Simulation summary

## CdFe2I8 (C2/m)
HSE results
sizes of the largest moments within atomic spheres (Fe): 3.86 μB
sizes of the largest moments within atomic spheres (I): 0.15 μB

## O₈P₂ScSr (C2/m, monoclinic)
HSE results
sizes of the largest moments within atomic spheres (O): 0.36 μB

## uranium neptunium oxide (UNpO₄) (R-3m, rhombohedral)
HSE results
sizes of the largest moments within atomic spheres (Np): 2.71 μB
sizes of the largest moments within atomic spheres (U): 1.72 μB

## K3CuZn2F9 (C2/m)
HSE results
sizes of the largest moments within atomic spheres (Cu): 0.83 μB

## BiFe6O2(PO4)6 (Pm)
HSE results
sizes of the largest moments within atomic spheres (Fe): 3.99 μB
sizes of the largest moments within atomic spheres (O): 0.15 μB

## sodium scandium vanadium chloride (NaScVCl₆) (P-31c, trigonal)
HSE results
sizes of the largest moments within atomic spheres (V): 2.50 μB

## CuIrAsO6 (P-31c)
HSE results
sizes of the largest moments within atomic spheres (Cu): 0.84 μB
sizes of the largest moments within atomic spheres (Ir): 0.83 μB
sizes of the largest moments within atomic spheres (O): 0.19 μB

## potassium vanadium molybdenum oxide (K₃V₂MoO₈) (P-3m1, trigonal)
HSE results
sizes of the largest moments within atomic spheres (Mo): 1.61 μB

## sodium lithium manganese bromide (Na₃Li₃MnBr₈) (R-3m, rhombohedral)
HSE results
sizes of the largest moments within atomic spheres (Mn): 4.58 μB

## bismuth iron indium oxide (Bi₂FeInO₆) (R3, rhombohedral)
HSE results
sizes of the largest moments within atomic spheres (Fe): 4.00 μB
sizes of the largest moments within atomic spheres (O): 0.12 μB

## calcium vanadium tungsten oxide (Ca₂VWO₆) (C2/m, monoclinic)
HSE results
sizes of the largest moments within atomic spheres (V): 1.98 μB

## As₂HfMnO₈ (I-4m2, tetragonal)
HSE results
sizes of the largest moments within atomic spheres (Mn): 4.31 μB

## CsFe(SeO3)(SeO4) (R32)
HSE results
sizes of the largest moments within atomic spheres (Fe): 4.02 μB
sizes of the largest moments within atomic spheres (O): 0.12 μB

## Ba3FeRu2O9 (P63/mmc)
HSE results
sizes of the largest moments within atomic spheres (Fe): 3.94 μB
sizes of the largest moments within atomic spheres (Ru): 1.39 μB
sizes of the largest moments within atomic spheres (O): 0.26 μB

## NaTlFe2I8 (C2/m)
HSE results
sizes of the largest moments within atomic spheres (Fe): 3.88 μB
sizes of the largest moments within atomic spheres (I): 0.13 μB

## C₁₆H₁₆CuN₂O₁₀ (P-1, triclinic)
HSE results
sizes of the largest moments within atomic spheres (Cu): 0.77 μB

## nickel iron vanadium oxide (NiFeV₄O₁₂) (C2, monoclinic)
HSE results
sizes of the largest moments within atomic spheres (Fe): 3.44 μB
sizes of the largest moments within atomic spheres (Ni): 1.72 μB

## CoCrO₆Sb (P4₂nm, tetragonal)
HSE results
sizes of the largest moments within atomic spheres (Cr): 1.73 μB

## nickel titanium fluoride (NiTiF₆) (R-3, rhombohedral)
HSE results
sizes of the largest moments within atomic spheres (Ni): 1.77 μB

## rubidium chromium molybdenum oxide (RbCrMo₂O₈) (P-3, trigonal)
HSE results
sizes of the largest moments within atomic spheres (Cr): 2.41 μB

## Mn₄O₂₄P₇ (P-1, triclinic)
HSE results
sizes of the largest moments within atomic spheres (Mn): 3.33 μB

## C₁₄H₈CuF₄N₄O₄ (P-1, triclinic)
HSE results
sizes of the largest moments within atomic spheres (Cu): 0.73 μB

## FFe₂Li₂O₉P₂ (P1, triclinic)
HSE results
sizes of the largest moments within atomic spheres (Fe): 3.93 μB

## bismuth iron oxide (Bi₅Fe₂O₁₂) (C2/m, monoclinic)
HSE results
sizes of the largest moments within atomic spheres (Fe): 4.00 μB
sizes of the largest moments within atomic spheres (O): 0.20 μB
sizes of the largest moments within atomic spheres (Bi): 0.10 μB

## lead vanadium oxide (PbV₆O₁₁) (Cc, monoclinic)
HSE results
sizes of the largest moments within atomic spheres (V): 1.51 μB

## lanthanum cerium copper oxide (La₃CeCu₂O₈) (P4mm, tetragonal)
HSE results
sizes of the largest moments within atomic spheres (Ce): 0.39 μB

## AlRhO2 (P63/mmc)
HSE results
sizes of the largest moments within atomic spheres (Rh): 0.26 μB

## sodium lanthanum iron oxide (NaLaFeO₄) (I4mm, tetragonal)
HSE results
sizes of the largest moments within atomic spheres (Fe): 3.43 μB

## LiNa₃NiO₆Ru (C2, monoclinic)
HSE results
sizes of the largest moments within atomic spheres (Ru): 1.63 μB
sizes of the largest moments within atomic spheres (Ni): 0.98 μB
sizes of the largest moments within atomic spheres (O): 0.23 μB

## potassium sodium cerium fluoride (K₂NaCeF₈) (I-4m2, tetragonal)
HSE results
sizes of the largest moments within atomic spheres (F): 0.14 μB

## C12H10Cl2CuN2O5 (P-1)
HSE results
sizes of the largest moments within atomic spheres (Cu): 0.68 μB

## MnNiO₈P₂ (P2₁/m, monoclinic)
HSE results
sizes of the largest moments within atomic spheres (Mn): 2.71 μB
sizes of the largest moments within atomic spheres (Ni): 1.70 μB